DFT results

We ran DFT (r2SCAN) on the 193Ir Mössbauer spectrum of Ba3SmIr2O9 in P63/mmc and found that its Ir Mössbauer shift δ (w.r.t. Ir metal) is -0.32 mm/s. We ran DFT (r2SCAN) on TaMo2Cr in F-43m and found that its density of states at the Fermi level is 0.59 per eV per atom. We ran DFT (PBEsol) on Zn<sub>7</sub>S<sub>3</sub>SeTe<sub>3</sub> in R3m and found that its cell volume per atom is 19.1 Å^3/atom. When O-site Cl (Cl<sub>O</sub>) in YBi(PO<sub>4</sub>)<sub>2</sub> in I-4m2 (site 8i at 0.32 0 0.1) is calculated with hybrid DFT (HSE06), the (-/+) thermodynamic transition level above the valence band edge is 3.85 eV and the (-/+) thermodynamic transition level below the conduction band edge is 2.39 eV. We ran DFT (r2SCAN) on Ag<sub>6</sub>Al<sub>5</sub> in P-1 and found that its volume-normalised absorption cross-section of a small spherical particle in water over 400–700 nm is 13 μm²/μm³ and its volume-normalised absorption cross-section of a small spherical particle in water over 700–1350 nm is 2.5 μm²/μm³. When Na5NpO6 in C2/m is calculated with DFT (r2SCAN), the formation energy is -2.27 eV/atom. When amorphous Ta<sub>12.8</sub>Hf<sub>9</sub>Al<sub>5.1</sub>Zr<sub>5.1</sub>O<sub>67.9</sub> is calculated with r²SCAN+rVV10 (remark: a learned potential made the glass; this method failed its lab check; its conductivities tend to be low), the κ at 300 K in the Allen-Feldman model is 0.779 W m-1 K-1 and the α(300 K) is 0.326 mm²/s. When the (001) surface plane of ZrTa<sub>5</sub>Ru<sub>6</sub> in P2/m (6.8 Å film) is calculated with rMS-RPBEl, the DOS within ~0.2 eV of E<sub>F</sub> is 0.627 states/eV per atom. When YIr2CuB in P4/mmm, no. 123 is calculated with DFT (r2SCAN), the N(E<sub>F</sub>) including spin-orbit coupling is 0.15 per eV per atom and the E<sub>coh</sub> with spin-orbit coupling is 5.94 eV/atom. We ran DFT (r2SCAN) on Mg3MoN4 in C2/m and found that its principal component of the electric field gradient at the molybdenum site is 13.2 ×10²¹ V/m², its asymmetry parameter η of the Mo EFG tensor is 0.01, its Mo quadrupolar coupling magnitude is 7.01 MHz and its max. NQR freq. (Mo) is 2.10 MHz. When Ba<sub>2</sub>ZrSnO<sub>6</sub> in Fm-3m is calculated with DFT (r2SCAN), the energy of the self-trapped electron level below the conduction band edge is 1.89 eV, the stabilization energy due to electron self-trapping is 0.55 eV and the self-trapping energy of a metal- or metalloid-centered electron polaron is 0.55 eV. When ScIn2AlN4 in Cmmm (-3% uniaxial strain along [001]) is calculated with DD-RSH-CAM, the calculated minimum direct energy gap is 2.378 eV. When the (01-12) surface plane of BiScGaO<sub>4</sub> in R-3m is calculated with DFT (r2SCAN), the γ<sub>surf</sub> is 0.56 J m⁻². We ran DFT (r2SCAN) on the (110) surface plane of Mn<sub>3</sub>Co<sub>8</sub>Si<sub>5</sub> in Pm-3m and found that its r2SCAN E<sub>ads</sub>(N<sub>2</sub>, molecular) is -0.85 eV. We ran r²SCAN+rVV10 on B5AsN4 in P1 (no spin) and found that its cell volume per atom is 10.1 Å^3/atom. When CsBa<sub>2</sub>Bi<sub>2</sub>O<sub>7</sub> in I4mm is calculated with DFT (r2SCAN), the density is 7.36 g/cm3, the decomposition energy ΔE<sub>d</sub> (compound minus competing phases) is 8 meV/atom, the cohesive energy (E<sub>coh</sub>) is 4.30 eV/atom and the DOS at the Fermi level is 0.10 per eV per atom. When CeAmSe<sub>3</sub> in Cmcm is calculated with r²SCAN+rVV10 (remark: Four compounds that might be among its lowest competing phases went uncalculated, so the energy above the hull may be too low; One structure of this formula that might lie lower, CeAmSe3 (structure by analogy, space group P2_1/m, with 20 atoms in its primitive cell), went uncalculated, so the energy above the hull may be too low), the distance to the convex hull is 100 meV/atom. When Sc<sub>3</sub>O<sub>4</sub> in C2/c is calculated with DFT (r2SCAN), the cell volume per atom is 12.5 Å^3/atom. When a neutral S vacancy (V<sub>S</sub>) in Ba<sub>2</sub>Sr<sub>6</sub>LaAsS<sub>8</sub> in P4<sub>2</sub>/mnm (S-rich) is calculated with r²SCAN+rVV10, the E<sub>form</sub> is 5.17 eV. We ran r²SCAN+rVV10 shifted to the HSE06 gap on Ca<sub>2</sub>MgAs<sub>2</sub> in Cmc2<sub>1</sub> and found that its calculated excess of the optical onset over the energy gap is 0.38 eV, its photon energy at which the direct absorption coefficient reaches 10 μm⁻¹ is 2.85 eV, its α<sub>direct</sub> at λ = 589 nm is 0.00 per μm and its ideal PCE at 0.5 μm absorber thickness (direct transitions only) is 13.8 %. When the (101) surface of Al2BiAs in I-42d (ending in half a plane of Al over Bi) is calculated with r²SCAN+rVV10, the offset of occupied surface levels above the VB edge is 0.71 eV, the energy of the lowest unoccupied surface state below the CBM is 0.21 eV and the mean in-plane tensile surface stress is 0.7 N/m. When a defect pair of B-site C and H at an interstitial site (C<sub>B</sub>–H<sub>i</sub>) in h-BN in P6<sub>3</sub>/mmc is calculated with hybrid DFT (HSE06), the pairing energy (Fermi energy at the valence band edge, positive if bound) is -0.81 eV, the pairing energy (Fermi energy at mid-gap, positive if bound) is 2.09 eV, the pairing energy (Fermi energy at the conduction band edge, positive if bound) is 0.54 eV and the pairing energy (neutral pair from neutral constituents, positive if bound) is 3.78 eV. We ran PET-OMAD-S (machine-learned potential) on AgCu5 in P4/mmm (-1.5% uniaxial strain along [110]) (remark: without LO-TO splitting) and found that its ω<sub>max</sub>(Γ) is 247 cm⁻¹. When Pd6SnSb2 in P-62m is calculated with DFT (r2SCAN), the volume-normalised absorption cross-section of a small spherical particle in water over 400–700 nm is 21 μm²/μm³ and the volume-normalised absorption cross-section of a small spherical particle in water over 700–1350 nm is 5.5 μm²/μm³.